When GeSi<sub>3</sub> (No. 8) is calculated with DFT (PBEsol), the unit-cell volume is 165.0 Å³, the number of atoms in the cell is 8 and the volume per atom is 20.63 Å³. We ran DFT (PBE) on TbAuSi (P63/mmc) and found that its unit-cell volume is 126.0 Å³ and its number of formula units Z is 2. When SnC (Pmma) is calculated with DFT (PBEsol), the unit-cell volume is 138.1 Å³ and the number of formula units Z is 4. We ran DFT (PBEsol) on ZnCoBa<sub>2</sub>O<sub>2</sub>S<sub>2</sub> (No. 156) and found that its unit-cell volume is 161.8 Å³ and its number of formula units Z is 1. We ran PET-MAD-S 1.6 (machine-learned potential) on NbMoAs<sub>2</sub> (niobium molybdenum arsenide) (No. 7) and found that its unit-cell volume (8 atoms) is 134.9 Å³. We ran DFT (PBE) on BiCu intermetallic (No. 194) and found that its unit-cell volume is 87.88 Å³, its number of formula units Z is 2 and its volume per atom is 21.97 Å³. We ran PET-OMat-S (machine-learned potential) on Ta<sub>2</sub>NbC<sub>3</sub> (tantalum niobium carbide) (No. 174) and found that its unit-cell volume is 73.94 Å³, its number of formula units Z is 1 and its volume per atom is 12.32 Å³. When Mn<sub>3</sub>FeB<sub>4</sub> (manganese iron boride) (No. 6) is calculated with DFT (r2SCAN), the unit-cell volume is 66.16 Å³ and the number of formula units Z is 1. When Zr3CuZn2 (P4mm) is calculated with r2SCAN+D3(BJ)-ATM+SOC, the unit-cell volume (6 atoms) is 107.5 Å³. We ran optB88-vdW on Se (No. 5) and found that its unit-cell volume (6 atoms) is 161.2 Å³. We ran DFT (r2SCAN) on InGaN2 (P3m1) and found that its unit-cell volume is 54.07 Å³, its number of formula units Z is 1 and its volume per atom is 13.52 Å³. When SiRu<sub>2</sub>O<sub>6</sub> (No. 162) is calculated with DFT (PBEsol) (remark: doubtful), the unit-cell volume is 81.64 Å³, the number of atoms in the cell is 9 and the volume per atom is 9.071 Å³. When Hf5RhNi4 (P4/mmm) is calculated with DFT (r2SCAN), the unit-cell volume is 159.7 Å³, the number of atoms in the cell is 10 and the volume per atom is 15.97 Å³. When MgLa<sub>2</sub>CoC (magnesium lanthanum cobalt carbide) (No. 123) is calculated with DFT-LDA, the unit-cell volume (Z = 1) is 102.6 Å³. When CoAu7Si2 (I4/mmm) is calculated with DFT (r2SCAN), the unit-cell volume (20 atoms) is 345.8 Å³. We ran DFT (PBEsol) on ZnLiSeH (No. 166) and found that its unit-cell volume (hexagonal axes) is 375.1 Å³ and its number of atoms in the cell is 24. We ran DFT (PBE) on CoCuGa<sub>3</sub> intermetallic (No. 156) and found that its unit-cell volume (5 atoms) is 73.34 Å³. We ran DFT-LDA on A15 V<sub>3</sub>Si and found that its unit-cell volume is 98.21 Å³ and its number of formula units Z is 2. We ran hybrid DFT (HSE06) on Sc<sub>3</sub>CoNi<sub>2</sub> intermetallic (No. 123) (remark: doubtful) and found that its unit-cell volume (Z = 1) is 97.31 Å³. We ran DFT (PBE) on GaAlN<sub>2</sub> (gallium aluminum nitride) (No. 166) and found that its unit-cell volume (hexagonal axes) is 109.1 Å³, its number of formula units Z is 3 and its volume per atom is 9.089 Å³. We ran MACE-MPA-0 (machine-learned potential) on IrAl2 (I4/mmm) and found that its unit-cell volume is 85.95 Å³ and its number of formula units Z is 2. When Cs<sub>2</sub>CaCdBr<sub>6</sub> (cesium calcium cadmium bromide) (No. 225) is calculated with DFT (PBEsol), the unit-cell volume (Z = 4) is 1377 Å³ and the volume per atom is 34.44 Å³. We ran MACE-MPA-0 (machine-learned potential) on BiScO<sub>3</sub> (bismuth scandium oxide) (No. 160) and found that its unit-cell volume (hexagonal axes) is 228.9 Å³, its number of atoms in the cell is 15 and its volume per atom is 15.26 Å³. When Ga<sub>3</sub>LiAs<sub>2</sub>Se<sub>2</sub> (No. 115) is calculated with MACE-MPA-0 (machine-learned potential), the unit-cell volume (8 atoms) is 190.5 Å³ and the volume per atom is 23.81 Å³.